Task: estimate the r²SCAN result for cubic TlAg$_3$O$_4$ (#225).
Answer: total magnetic moment per formula unit 0.00 μB

Q: What does r²SCAN+U give for W3O8 (C2/m)?
A: The total magnetic moment per formula unit is 0.00 μB.

Task: estimate the PBE result for rhombohedral MgIn$_2$Se$_4$ (#166).
Answer: total magnetic moment per formula unit 0.00 μB

Task: estimate the r²SCAN result for rhombohedral Li$_4$UTi$_3$S$_8$ (#166).
Answer: total magnetic moment per formula unit 0.00 μB

Task: estimate the r²SCAN result for TlV3O8 (P21/m).
Answer: total magnetic moment per formula unit 0.00 μB

Q: What does r²SCAN+rVV10 give for Rb2LiNbS4 (Fddd)?
A: The total magnetic moment per formula unit is 0.00 μB.

Task: estimate the LDA result for Mn6Cu2CO (P4/mmm) (remark: another spin order may be lower).
Answer: total magnetic moment per formula unit 16.62 μB

Task: estimate the r²SCAN+rVV10 result for tetragonal FeP$_3$N$_6$ (#96).
Answer: total magnetic moment per formula unit 0.00 μB

Task: estimate the r²SCAN+rVV10 result for hexagonal Cu$_2$Ta$_3$HS$_6$ (#193).
Answer: total magnetic moment per formula unit 0.00 μB

Task: estimate the r²SCAN result for Mn2Zr5N8 (I4/mmm).
Answer: total magnetic moment per formula unit 8.17 μB

Q: What does r²SCAN give for orthorhombic YBiF$_6$ (#31)?
A: The total magnetic moment per formula unit is 0.00 μB.

Q: What does r²SCAN give for rhombohedral TlAl(CO$_3$)$_2$ (#148)?
A: The total magnetic moment per formula unit is 0.00 μB.